{"compound": "NiV2S4", "space_group": "C2/m", "system": "(40-1) surface, ending in half a plane of NiS2 over V", "method": "DFT (r2SCAN)", "mean in-plane tensile surface stress [N/m]": 0.8}
{"compound": "Hf2InN", "space_group": "No. 194", "system": "(10-10) slab, terminated by In (out of Hf2In) over 2 Hf (out of Hf2In) and 2 N", "method": "DFT (r2SCAN)", "mean in-plane tensile surface stress [N/m]": 1.7}
{"compound": "UPS", "space_group": "No. 129", "system": "(100) slab, terminated by a half layer of UPS over UPS", "method": "DFT (r2SCAN)", "mean in-plane tensile surface stress [N/m]": 1.1}
{"compound": "Ti2S3", "space_group": "C2/m", "system": "(10-1) surface, ending in Ti2S3 over Ti2S3", "method": "DFT (r2SCAN)", "mean in-plane tensile surface stress [N/m]": 1.4}